{"formula": "CdZnP4", "sg": "P21/c", "xc": "DFT (r2SCAN)", "total spin moment per formula unit [μB]": 0.00}
{"formula": "CuMnO₂", "sg": "#98", "xc": "DFT (r2SCAN)", "remark": "another spin order may be lower", "magnetic moment per formula unit [μB]": 4.00}
{"formula": "CoYS₃", "sg": "#221", "xc": "DFT (r2SCAN)", "remark": "doubtful; another spin order may be lower", "total magnetic moment per formula unit [μB]": 1.33}
{"formula": "inverse spinel magnesium orthotitanate", "sg": "#74", "xc": "DFT (r2SCAN)", "net moment [μB per formula unit]": 0.00}
{"formula": "Sr2NiO3Cl", "sg": "P4/nmm", "xc": "AM05", "magnetic moment [μB per formula unit]": 0.87}
{"formula": "iodine pentoxide", "sg": "#36", "xc": "r2SCAN+D4", "net moment per formula unit [μB]": 0.00}
{"formula": "TiMg₇", "sg": "#225", "xc": "DFT (r2SCAN)", "total magnetic moment [μB per formula unit]": 0.00}
{"formula": "MgMnTe2", "sg": "P-3m1", "xc": "HSEsol", "total spin moment [μB/formula unit]": 0.00}
{"formula": "In₅AgSe₄S₄", "sg": "#111", "xc": "r2SCAN+rVV10", "net magnetic moment [μB per formula unit]": 0.00}
{"formula": "FeLaBaSbO₆", "sg": "#8", "xc": "DFT (r2SCAN)", "remark": "another spin order may be lower", "total magnetic moment [μB per formula unit]": 4.0}
{"formula": "In₃Ir₂", "sg": "#164", "xc": "r2SCAN+rVV10", "total magnetic moment per formula unit [μB]": 0.00}
{"formula": "Cr2CO", "sg": "Cmcm", "xc": "DFT (r2SCAN)", "remark": "doubtful: the cells may be in different spin or electronic states, so their differences needn't come from the stated change; another spin order may be lower", "magnetic moment [μB/formula unit]": 5.74}
{"formula": "Ni₃SrO₆", "sg": "#12", "xc": "DFT (r2SCAN)", "remark": "the magnetic order is undecided", "net moment [μB/formula unit]": 2.0}
{"formula": "RuZrBa₂O₆", "sg": "#12", "xc": "DFT (PBE)", "remark": "another spin order may be lower", "magnetic moment [μB/formula unit]": 1.97}
{"formula": "Th4Ge3Sb", "sg": "Cmmm", "xc": "DFT (r2SCAN)", "magnetic moment per formula unit [μB]": 0.00}
{"formula": "Mo₂GdFrO₈", "sg": "#13", "xc": "r2SCAN+U", "magnetic moment [μB per formula unit]": 0.00}